trigonal V6C5 | PBEsol | a-axis plasma energy 2.4 eV | c-axis plasma frequency 1.7 eV
Y2RuF2 [I4/mmm], (100) surface, 3.5 Å film | PBEsol+DMFT | maximum dynamically screened moment of a d shell in the paramagnetic state 0.065 Bohr magnetons | highest instantaneous on-site magnetic moment of the d electrons 1.360 Bohr magnetons | ratio of the quasiparticle effective mass to the band mass 1.060
monoclinic V4Mo2Ge3C3 [C2/c] | r2SCAN | electron occupation of the 3d subshell per vanadium atom 3.9 | centroid of the occupied V 3d PDOS (E_F = 0) -2.81 eV | electron occupation of the 4d subshell per molybdenum atom 5.2 | centroid of the occupied Mo 4d PDOS (E_F = 0) -3.68 eV | electron occupation of the 4s subshell per germanium atom 1.4 | centroid of the occupied Ge 4s PDOS (E_F = 0) -9.23 eV
triclinic MoGaAl [P-1] | r2SCAN | reflectivity at 450 nm 47 % | reflectivity at 550 nm 51 % | reflectivity at 633 nm 51 % | reflectivity at 650 nm 51 %
CsK4H5 [C2/m], -1.5% biaxial strain in the (001) plane | sX-LDA | calculated E_g (direct) 3.273 eV
SrPt2S4 [P21/m] | r2SCAN+SOC | r2SCAN band gap with spin-orbit coupling 1.34 eV
monoclinic Ba3AgGa [C2/m] | r2SCAN | EFG V_zz (Ag) -4.86 ×10²¹ V/m² | Ag-site field-gradient asymmetry parameter 0.36 | EFG V_zz (Ga) 3.87 ×10²¹ V/m² | Ga-site field-gradient asymmetry parameter 0.75 | modulus of the gallium nuclear quadrupole coupling e²Qq/h 16.0 MHz | highest NQR transition frequency for Ga 8.73 MHz
trigonal Li2PuI6 [P-31m] | r2SCAN+rVV10 | calculated minimum direct band gap 0.69 eV | calculated E_g^SOC 0.63 eV
monoclinic CsRuP2O7 [C2] | r2SCAN | energy above the convex hull 53 meV/atom | cohesive energy (E_coh) 5.09 eV/atom | mass per unit volume 3.55 g/cm3
rhombohedral Sc3Pd4 [R-3] | r2SCAN | ΔE_f -0.92 eV/atom
rhombohedral CuGePS [R3m], Cu_{Ge}, in the growth that favours it most | r2SCAN with HSE06 band edges (remark: further charges may be stable) | formation energy with the Fermi level at midgap 1.22 eV
Ti2GaC MAX phase [P63/mmc], Ge_{C}, 1 in 8 | r2SCAN | substitution energy E_sub 4.20 eV
tetragonal Hf2Si (101) contact to hexagonal WSe2 (0001) | r2SCAN+rVV10 with HSE06 band edges (remark: this method failed a lab check: a barrier's change between two metals on one substrate) | n-type SBH 0.508 eV | p-type SBH 0.908 eV
orthorhombic YMgGaS4 [Imma] | r2SCAN | energy above the convex hull 70 meV/atom | cohesive energy (E_coh) 4.50 eV/atom | mass per unit volume 3.41 g/cm3
TbIrGe2 [Immm] | r2SCAN | C11 218 GPa | C12 63.4 GPa | C13 109 GPa | C22 276 GPa | C23 85.8 GPa | C33 205 GPa
orthorhombic ZrAuGaSn [Pmmm], Mössbauer hyperfine parameters of 119Sn | r2SCAN | Sn Mössbauer shift δ (w.r.t. CaSnO3 or SnO2) 1.92 mm/s | quadrupole splitting ΔE_Q of Sn -1.52 mm/s | EFG V_zz (Sn) 18.3 ×10²¹ V/m² | Sn-site field-gradient asymmetry parameter 0.08
orthorhombic ordered MgS0.5Te0.5 [Pmn21], at 1.5 GPa | r2SCAN | lowest optical-branch frequency at the BZ center (negative for an imaginary mode) 49.35 1/cm
MgSnN2 [I-42d], holes | HSE06+SOC | Seebeck coefficient S at T = 300 K and doping concentration 1e+18 cm⁻³ 671 μV K⁻¹ | Seebeck coefficient S at T = 300 K and doping concentration 1e+19 cm⁻³ 474 μV K⁻¹ | Seebeck coefficient S at T = 300 K and doping concentration 1e+20 cm⁻³ 280 μV K⁻¹ | Seebeck coefficient S at T = 300 K and doping concentration 1e+21 cm⁻³ 110 μV K⁻¹
hexagonal YPd3Sn2 [P63/mmc] | r2SCAN | DOS at E_F with SOC 0.52 per eV per atom
orthorhombic Ta2Pt3Se8 [Pbam], H_{i}, in the growth that favours it most | r2SCAN with HSE06 band edges | formation energy with the Fermi level at midgap 0.74 eV
monoclinic FeGaSbO6 [C2/c] | r2SCAN+U | incompressibility 184 GPa
triclinic C17H50Br [P1], wavelength: 633, thickness: 10 | r2SCAN, for the best-conducting or the mean polarisation | lowest plasmon energy for the most conductive or the average polarisation 2.23 eV
amorphous O60Zn20Sn20, C_{i}, mean over sites | HSE06 (remark: this method missed its lab check; a learned potential made the glass; only 1 of 6 sites gave a value) | -1 → -2 charge transition level above the valence band top, atoms fixed in the relaxed structure of charge state -1 3.24 eV | vertical CTL (-1 → -2) depth from the CBM -0.75 eV
GeSn4C [Cm], at 4.5 GPa | PBEsol | lowest optical-branch frequency at the BZ center (negative for an imaginary mode) 14.18 1/cm